Calculated properties

compound & space group & method & remark & result \\
\hline
monoclinic Ba₃In₂AsP₃ & Cm & SevenNet-0 (machine-learned potential) & - & cell volume V 557.6 Å³; number of formula units Z 2 \\
MgGeAs2 & I-42d & PBEsol+D3(BJ) & - & unit-cell volume (Z = 4) 389.2 Å³; volume per atom 24.33 Å³ \\
orthorhombic SrSnC & Cmmm & r²SCAN & - & unit cell volume (12 atoms) 291.1 Å³ \\
tetragonal CoIr₂Pd₂ & I4/mmm & GGA-PBEsol & - & unit cell volume 134.6 Å³; number of atoms in the cell 10 \\
Pt4Pb & I4/m & PET-MAD-S 1.6 (machine-learned potential) & - & unit cell volume 169.6 Å³; number of atoms in the cell 10 \\
tetragonal LaHfIr₂ & P4/mmm & r²SCAN & - & unit cell volume 79.47 Å³; number of formula units Z 1 \\
orthorhombic SrPbAsBr & Pmm2 & PET-MAD-S 1.6+D3(BJ) (machine-learned potential) & - & unit cell volume 171.4 Å³; number of atoms in the cell 4 \\
triclinic Ba₂Ag₂WTe₅ & P1 & r²SCAN & - & unit-cell volume 1904 Å³; number of formula units Z 6 \\
monoclinic AuBi₃O₆ & P2/m & GGA-PBEsol & - & volume of the unit cell 152.6 Å³; number of atoms in the cell 10 \\
rhombohedral Fe₄Co₃ & R-3m & r2SCAN+rVV10 & - & volume of the unit cell (hexagonal axes) 237.6 Å³; number of atoms in the cell 21 \\
In4Al3P7 & R3m & PBEsol+D3(BJ) & - & unit-cell volume (hexagonal axes) 961.0 Å³; number of formula units Z 3 \\
Ti3ZnB4 & Pmmm & PET-OMAD-S (machine-learned potential) & - & volume of the conventional unit cell 79.54 Å³; number of formula units Z 1 \\
triclinic Fe₇(HPO₄)₄(PO₄)₂ & P-1 & r2SCAN+U & - & cell volume (Z = 1) 437.5 Å³ \\
orthorhombic AgLiTa₂O₆ & Cmmm & MACE-MPA-0+D3(BJ) (machine-learned potential) & - & unit cell volume 239.2 Å³; number of formula units Z 2 \\
orthorhombic KLu₂F₇ & Cmmm & r²SCAN & doubtful: two programs disagree under PBEsol & cell volume (Z = 2) 321.2 Å³; volume per atom 16.06 Å³ \\
AgTi4 & I4/mmm & DFT-LDA & - & volume of the unit cell (Z = 2) 159.4 Å³ \\